Calculated properties

Within r2SCAN+D3(BJ), Ga6TeSe2S3 (P3m1) is found to have a volume of the unit cell (Z = 1) of 286.2 Å³.